Computed values

At the r2SCAN+rVV10 level, a rhombohedral CuAlO2(01-12)/tetragonal Ba2ZnN2(001) junction shows a work of separation of 0.90 J/m², a shortest distance across of 1.97 Å and an interface dipole of 3.06 eV.

According to r2SCAN+rVV10, an orthorhombic ScAlN2(110) [wurtzite (10-10)]/orthorhombic In4Se3(010) junction has a work of separation of 0.683 J/m², a shortest distance across of 2.22 Å and an interface dipole of -1.26 eV.

According to r2SCAN+rVV10, an orthorhombic Zn2PN3(100)/orthorhombic Si2N2O(110) junction has a work of separation of 2.88 J/m², a shortest distance across of 1.78 Å and an interface dipole of -1.35 eV.

At the r2SCAN+rVV10 level, a cubic TaC(100)/6H SiC(10-10) junction (remark: this method failed a lab check: work of separation) shows a work of separation of 2.44 J/m².

According to r2SCAN+rVV10, Pnma Sr2Ge(001) on Pnma Sr2Sn(001) has a work of separation of 1.31 J/m², a shortest distance across of 3.18 Å and an interface dipole of -0.207 eV.

At the r2SCAN+rVV10 level, a trigonal Ti2O(10-10)/tetragonal PbBrF(001) junction (remark: this method failed a lab check: work of separation) shows a work of separation of 1.65 J/m².

According to r2SCAN+rVV10, a cubic SrTiO3(110)/orthorhombic LaFeO3(100) junction has a work of separation of 2.82 J/m², a shortest distance across of 1.95 Å and an interface dipole of -0.01 eV.

According to r2SCAN+rVV10, a cubic Mo(110)/rhombohedral InGaZnO4(11-20) junction (remark: this method failed a lab check: work of separation) has a work of separation of 2.41 J/m².

At the r2SCAN+rVV10 level, a tetragonal TiAl(110)/orthorhombic SrBi2Ta2O9(100) junction (remark: this method failed a lab check: work of separation) shows a work of separation of 3.28 J/m².

According to r2SCAN+rVV10, a cubic BaF2(110)/orthorhombic BaPdS2(110) junction has a work of separation of 0.608 J/m², a shortest distance across of 2.72 Å and an interface dipole of -1.01 eV.

According to r2SCAN+rVV10, a cubic Pt(110)/cubic PrHg(110) junction, fit 4 has a work of separation of 4.45 J/m², a shortest distance across of 2.63 Å and a contact potential of 2.15 eV.

According to r2SCAN+rVV10, an orthorhombic YGe(010)/trigonal MgBr2(0001) junction (remark: this method failed a lab check: work of separation) has a work of separation of 0.287 J/m².

At the r2SCAN+rVV10 level, a monoclinic BiVO4(010)/rhombohedral Bi2GeTe4(0001) junction shows a work of separation of 0.318 J/m², a shortest distance across of 3.11 Å and an interface dipole of 0.247 eV.

At the r2SCAN+rVV10 level, Pm-3m NdHg(110) on Fm-3m Au(111) shows a work of separation of 2.51 J/m², a shortest distance across of 2.83 Å and a contact potential of -1.80 eV.

At the r2SCAN+rVV10 level, a hexagonal YGa2(0001)/cubic TiC(100) junction shows a work of separation of 2.26 J/m², a shortest distance across of 2.47 Å and a contact potential of -1.14 eV.

At the r2SCAN+rVV10 level, an orthorhombic ZrPtGe(001)/tetragonal CoSn2(101) junction shows a work of separation of 2.23 J/m², a shortest distance across of 2.48 Å and a contact potential of 0.161 eV.